{"formula": "Cu2 Ga1 In1 Se4", "sg": "I-42m", "xc": "HSE06", "cell volume [Å³]": 375.0, "number of atoms in the cell": 16}